{"compound": "ZnW3N6", "space_group": "P63/mmc, no. 194", "method": "r2SCAN", "unit-cell volume (Z = 2) [Å³]": 192.8}